According to r²SCAN, HfO2-Al2O3-ZrO2 glass (18.3 mol% Al2O3 and 14.2 mol% ZrO2, balance HfO2) (remark: a learned potential made the glass) has an ε_s of 17.634. At the r²SCAN level, HfO2-Lu2O3-Al2O3 glass (21.5 mol% Lu2O3 and 5.1 mol% Al2O3, balance HfO2) (remark: a learned potential made the glass) shows an ε_s of 16.943. At the r²SCAN level, HfO2-ZrO2-Nb2O5-SiO2 glass (25.3 mol% ZrO2, 9.9 mol% Nb2O5 and 8.8 mol% SiO2, balance HfO2) (remark: a learned potential made the glass) shows an ε_s of 19.014. At the r²SCAN level, ZrO2-HfO2-BaO glass (20 mol% HfO2 and 6 mol% BaO, balance ZrO2) (remark: a learned potential made the glass) shows an ε_s of 21.266. According to r²SCAN, amorphous As38S62 (remark: a learned potential made the glass) has an ε_s of 8.442. According to r²SCAN, Nb2O5-HfO2-PbO glass (34.6 mol% HfO2 and 15 mol% PbO, balance Nb2O5) (remark: a learned potential made the glass) has an ε_s of 20.907. At the r²SCAN level, SiO2-Al2O3-MgO glass (16.3 mol% Al2O3 and 11.6 mol% MgO, balance SiO2) (remark: a learned potential made the glass) shows an ε_s of 5.707. At the r²SCAN level, amorphous Ta76Ti24 oxide (remark: a learned potential made the glass) shows an ε_s of 21.305.